First-principles data

With DFT-r2SCAN, we obtain for YPdSi (space group Pmmn) a ratio of absorption cross-section to particle volume for a small sphere suspended in water at wavelengths of 400 to 700 nm of 15 μm²/μm³ and a ratio of absorption cross-section to particle volume for a small sphere suspended in water at wavelengths of 700 to 1350 nm of 6.8 μm²/μm³.
Calculations on Au5Cu6Pt (space group Immm) with DFT-r2SCAN yield a ratio of absorption cross-section to particle volume for a small sphere suspended in water at wavelengths of 400 to 700 nm of 24 μm²/μm³ and a ratio of absorption cross-section to particle volume for a small sphere suspended in water at wavelengths of 700 to 1350 nm of 3.3 μm²/μm³.
With DFT-r2SCAN, we obtain for Heusler Co2GaHf a ratio of absorption cross-section to particle volume for a small sphere suspended in water at wavelengths of 400 to 700 nm of 11 μm²/μm³ and a ratio of absorption cross-section to particle volume for a small sphere suspended in water at wavelengths of 700 to 1350 nm of 5.2 μm²/μm³.
Calculations on AuSn2 (space group Pnnm) with DFT-r2SCAN yield a ratio of absorption cross-section to particle volume for a small sphere suspended in water at wavelengths of 400 to 700 nm of 8.9 μm²/μm³ and a ratio of absorption cross-section to particle volume for a small sphere suspended in water at wavelengths of 700 to 1350 nm of 3.4 μm²/μm³.
Calculations on RhSr4Zn3 (space group Pmm2) with DFT-r2SCAN yield a ratio of absorption cross-section to particle volume for a small sphere suspended in water at wavelengths of 400 to 700 nm of 30 μm²/μm³ and a ratio of absorption cross-section to particle volume for a small sphere suspended in water at wavelengths of 700 to 1350 nm of 7.4 μm²/μm³.
Calculations on InNiSc2 (space group P4/mmm) with DFT-r2SCAN yield a ratio of absorption cross-section to particle volume for a small sphere suspended in water at wavelengths of 400 to 700 nm of 14 μm²/μm³ and a ratio of absorption cross-section to particle volume for a small sphere suspended in water at wavelengths of 700 to 1350 nm of 9.3 μm²/μm³.
Calculations on Hf6CN5 (space group C2/m) with DFT-r2SCAN yield a ratio of absorption cross-section to particle volume for a small sphere suspended in water at wavelengths of 400 to 700 nm of 60 μm²/μm³ and a ratio of absorption cross-section to particle volume for a small sphere suspended in water at wavelengths of 700 to 1350 nm of 1.1 μm²/μm³.
Calculations on InMnRh2 (space group Fm-3m) with DFT-r2SCAN yield a ratio of absorption cross-section to particle volume for a small sphere suspended in water at wavelengths of 400 to 700 nm of 16 μm²/μm³ and a ratio of absorption cross-section to particle volume for a small sphere suspended in water at wavelengths of 700 to 1350 nm of 5.2 μm²/μm³.